Simulation summary

Co2FeO4 (Imma), start: r²SCAN / G0W0 from r2SCAN / splitting of the conduction edge between the spins by G0W0 from r2SCAN 0.16 eV / splitting of the valence edge between the spins by G0W0 from r2SCAN 0.72 eV